formula	space group	theory	remark	E_form [eV per atom]	lab value
sodium lanthanum copper antimonide NaLaCu₂Sb₂	#164	r2SCAN	-	-0.66	-
K2AgTaSe4	Fddd	r2SCAN+rVV10	-	-1.02	-
CaBiSbO₆	#149	r2SCAN	-	-1.77	-
Na2MgSn5	I-42d	r2SCAN	-	-0.19	-
Pa₂MoOs₃Al₈ intermetallic	#63	r2SCAN	-	-0.46	-
I₇Cl	#1	r2SCAN+D4	-	-0.04	-
La₃Te₂I₅	#11	r2SCAN+D4	-	-1.79	-
lutetium zinc nitride Lu₃ZnN	#221	r2SCAN	-	-0.95	-
Cu₂IBr	#122	r2SCAN+rVV10	-	-0.23	-
HgVF6	P-1	r2SCAN+rVV10	-	-2.58	-
SrGaGeH	#156	HSE06	-	-0.53	-
NdCdOBr₃	#166	r2SCAN+rVV10	-	-2.09	-
ZrW3Al2C2	P3m1	PBEsol	-	-0.23	-
HfRuNiSi2	I-4m2	PBEsol	-	-0.77	-
AgCuSn₂ intermetallic	#156	revPBE+D3(BJ)	doubtful: it includes the strain energy of another functional's geometry	0.16	-
EuB3C3	Pm-3n	PBE	-	0.00	-
CsO₃Br	#160	PBE	doubtful: it includes the strain energy of another functional's geometry	-0.57	formation enthalpy -374.5 kJ/mol (single crystal, 298 K)
potassium calcium palladium fluoride K₂CaPdF₆	#148	HSE06	-	-2.79	-
titanium tungsten boride TiWB₂	#51	r2SCAN	-	-0.79	-
cesium hydride Cs₂H₁₇	#25	r2SCAN	-	-0.05	-
terbium cobalt germanide TbCoGe₂	#63	PBE	-	-0.64	-
SrCa2Bi2	Cmc21	r2SCANh	-	-1.10	-
gadolinium cobalt silicide GdCo₂Si₂	#139	PBE	-	-0.81	-
RbP₂N₃F₂	#157	r2SCAN	-	-1.52	-
HfNbB4	P6/mmm	r2SCAN	-	-0.91	-
MgSiF6	Fm-3m	r2SCAN	-	-3.60	-
lead platinum iodide Pb₂PtI₆	#14	r2SCAN+rVV10	-	-0.51	-
lanthanum iridium arsenide LaIrAs	#109	r2SCAN+rVV10	-	-1.16	-
mercury palladium sulfide HgPdS₂	#14	r2SCAN+rVV10	-	-0.35	-
MnRhIr intermetallic	#99	r2SCAN	-	-0.30	-
Li₅Ga₂ intermetallic	#12	r2SCAN	-	-0.28	-
SnGe₄SSe₄	#12	PBE	doubtful: it includes the strain energy of another functional's geometry	-0.22	-